Computed values

r2SCAN predicts that TiNi4 in R-3m (remark: doubtful; another spin order may be lower) has a magnetic moment per formula unit of 1.84 μB.